Simulation summary

crystal  space group  theory  energy of formation [eV/atom]
SnMo2O6  Pmn21  r2SCAN+U+rVV10  -2.03